Calculated properties

Task: estimate the SevenNet-0 (machine-learned potential) result for InSrGeH (P3m1).
Answer: Voigt–Reuss–Hill shear modulus 12.66 GPa, Hill Young's modulus EH 32.96 GPa, c11 54.16 GPa, c12 23.92 GPa, c13 18.28 GPa and c33 31.75 GPa

Task: estimate the N12 result for BiInSe2 (R-3m).
Answer: Voigt–Reuss–Hill shear modulus 20.77 GPa, Hill Young's modulus EH 52.31 GPa, c11 71.96 GPa, c12 20.78 GPa, c13 26.02 GPa and c33 43.65 GPa

Task: estimate the DFT (LDA) result for Ba2Se3 (P-1).
Answer: Voigt–Reuss–Hill shear modulus 11.70 GPa, Hill Young's modulus EH 32.07 GPa, isotropic Poisson ratio (VRH) 0.370, longitudinal sound velocity vl (polycrystalline) 3.247 km s⁻¹ and transverse wave speed cT in a polycrystalline solid 1.475 km s⁻¹

Q: What does PET-OMat-S (machine-learned potential) give for Sn3Ti2 (Fdd2)?
A: The Voigt–Reuss–Hill shear modulus is 34.10 GPa, the Hill Young's modulus EH is 88.94 GPa, the isotropic Poisson ratio (VRH) is 0.304, the longitudinal sound velocity vl (polycrystalline) is 4.198 km s⁻¹, the transverse wave speed cT in a polycrystalline solid is 2.228 km s⁻¹ and the Debye temperature ΘD from the average sound velocity is 265.2 K.